DyBi₂O₄I (No. 123), oxygen antisite on the iodine site (O_I); r2SCAN with HSE06 band edges (remark: 4f levels left out); transition level (+1/-1) above E_v 0.82 eV; transition level (+1/-1) below E_c 1.35 eV
Sn₂S₃Se (No. 156); rev-vdW-DF2; density of states N(E) averaged over approximately E_F ± 0.2 eV 0.401 states/eV per atom